At the r²SCAN+D3(BJ) level, C2H9N4O4As in Cc shows a cell volume V of 724.1 Å³, a number of formula units Z of 4 and a volume per atom of 9.051 Å³.
According to r²SCAN+rVV10, PbEuCa2O in P4/mmm has a cell volume V of 117.0 Å³, a number of formula units Z of 1 and a volume per atom of 23.40 Å³.
According to MACE-MPA-0 (machine-learned potential), CuPt-ordered Ga2AsSb has a cell volume V (hexagonal axes) of 321.6 Å³ and a number of formula units Z of 3.
At the optB88-vdW level, NbHfSi2C4 in P3m1 shows a cell volume V (16 atoms) of 208.2 Å³.
According to PBEsol, SiC in Pmma has a cell volume V (4 atoms) of 42.64 Å³.
At the PBEsol level, Zn4MgCdO6 in Cm shows a cell volume V of 300.5 Å³ and a number of atoms in the cell of 24.
According to PET-OMat-S+D3(BJ) (machine-learned potential), SeO3 in P2_1/c has a cell volume V (Z = 4) of 247.0 Å³.
According to LDA, BiSb3SeTe5 in Cm has a cell volume V of 607.5 Å³, a number of atoms in the cell of 20 and a volume per atom of 30.38 Å³.